First-principles data

Q: What does r2SCAN meta-GGA give for Zr2Hf3MgN6 [C2/m]?
A: The fraction of daylight transmitted by a 10-nm-thick film is 58 %, the width of the hyperbolic region is 0.00 eV and the ⟨ε2^inter⟩ (800–2500 nm) is 32.

Task: estimate the r2SCAN meta-GGA result for AlNi3CaB [P6/mmm].
Answer: fraction of daylight transmitted by a 10-nm-thick film 33 %, width of the hyperbolic region 0.00 eV and ⟨ε2^inter⟩ (800–2500 nm) 38

Q: What does r2SCAN meta-GGA give for BiZrSi2O8 [I-4m2]?
A: The fraction of daylight transmitted by a 10-nm-thick film is 84 %, the width of the hyperbolic region is 0.93 eV and the ⟨ε2^inter⟩ (800–2500 nm) is 0.06.

Task: estimate the r2SCAN meta-GGA result for ZnAg2MgSr2 [Ibam].
Answer: fraction of daylight transmitted by a 10-nm-thick film 36 %, width of the hyperbolic region 0.00 eV and ⟨ε2^inter⟩ (800–2500 nm) 30

Task: estimate the r2SCAN meta-GGA result for Ag3Te2Se [Immm].
Answer: fraction of daylight transmitted by a 10-nm-thick film 82 %, width of the hyperbolic region 0.00 eV and ⟨ε2^inter⟩ (800–2500 nm) 21

Task: estimate the r2SCAN meta-GGA result for HfZr2TiN4 [P2/m].
Answer: fraction of daylight transmitted by a 10-nm-thick film 64 %, width of the hyperbolic region 0.00 eV and ⟨ε2^inter⟩ (800–2500 nm) 10

Q: What does r2SCAN meta-GGA give for SrAg2Zn [Cmcm]?
A: The fraction of daylight transmitted by a 10-nm-thick film is 37 %, the width of the hyperbolic region is 0.00 eV and the ⟨ε2^inter⟩ (800–2500 nm) is 43.